Calculated properties

| formula | symmetry | method | remark | magnetic moment per formula unit [μB] |
|---|---|---|---|---|
| NaAl4W3Re4O27 | #7 | r²SCAN | - | 0.00 |
| NiIrSbO6 | P42nm | r²SCAN+U | - | 0.00 |
| Pd20Te7 | R-3 | r²SCAN | - | 0.00 |
| Ca2AcRuO6 | #4 | r²SCAN | - | 0.00 |
| La4CoIn | #12 | r²SCAN | - | 0.00 |
| Mn2Mo3O8 | #160 | r²SCAN+U | - | 0.00 |
| RbB2AsO6 | I-42d | r²SCAN | - | 0.00 |
| chalcopyrite-type silver iron disulfide | - | r²SCAN | - | 0.00 |
| Rb2NpCl4F2 | #12 | r²SCAN+rVV10 | - | 3.00 |
| Co4PdPtNi8 | P2/m | GGA-PBEsol | another spin order may be lower | 12.79 |
| TaNiOs2 | #123 | r²SCAN | - | 0.00 |
| lanthanum oxytelluride | #139 | r²SCAN+rVV10 | - | 0.00 |
| Ti2TcGa | #216 | r²SCAN | - | 0.00 |
| Cs23Ti12O35 | #8 | r²SCAN+U | the magnetic order is undecided | 1.00 |
| Ru15IrSi16 | #225 | r²SCAN | - | 0.00 |
| Ni2MnGa | Fm-3m | r²SCAN | - | 4.70 |